DFT results

Calculations on KLaSSe (R3m, rhombohedral) with MACE-MPA-0 (machine-learned potential) yield a volume of the conventional unit cell (hexagonal axes) of 374.6 Å³ and a number of formula units Z of 3.
With DFT-r2SCAN, we obtain for HfSnO₄ (I4₁/amd, tetragonal) a volume of the conventional unit cell of 311.6 Å³ and a number of formula units Z of 4.
Calculations on Cs₂SrTa₂O₇ (C2/c, monoclinic) with DFT-r2SCAN yield a volume of the conventional unit cell (48 atoms) of 920.2 Å³.
Calculations on Cd₄HgSeTe₄ (I4mm, tetragonal) with DFT-r2SCAN yield a volume of the conventional unit cell of 546.4 Å³, a number of atoms in the cell of 20 and a volume per atom of 27.32 Å³.
With r2SCAN+rVV10, we obtain for Ti₃Te₂ (I4/mmm, tetragonal) a volume of the conventional unit cell (Z = 2) of 220.5 Å³ and a volume per atom of 22.05 Å³.
With DFT-r2SCAN, we obtain for LiPd₃ (Pm-3m, cubic) a volume of the conventional unit cell of 56.92 Å³ and a number of formula units Z of 1.
Calculations on TaSiAs (P4/nmm, tetragonal) with BLYP yield a volume of the conventional unit cell of 103.6 Å³ and a number of atoms in the cell of 6.
Calculations on Pd₂SeS (Ama2, orthorhombic) with r2SCAN+rVV10 yield a volume of the conventional unit cell of 1775 Å³ and a number of atoms in the cell of 96.
Calculations on VCo3 (Pm-3m) with DFT-r2SCAN yield a volume of the conventional unit cell (4 atoms) of 42.00 Å³ and a volume per atom of 10.50 Å³.
With HISS, we obtain for AuPd₂Zn (P4/mmm, tetragonal) (remark: doubtful: it relaxed to a cell whose proportions differ from the given one's by over 8%) a volume of the conventional unit cell (4 atoms) of 61.35 Å³.
Calculations on KThCuPo₃ (Cmcm, orthorhombic) with r2SCAN+rVV10 yield a volume of the conventional unit cell of 828.5 Å³, a number of atoms in the cell of 24 and a volume per atom of 34.52 Å³.
Calculations on BaSe3 (Pc) with r2SCAN+rVV10 yield a volume of the conventional unit cell of 252.7 Å³ and a number of atoms in the cell of 8.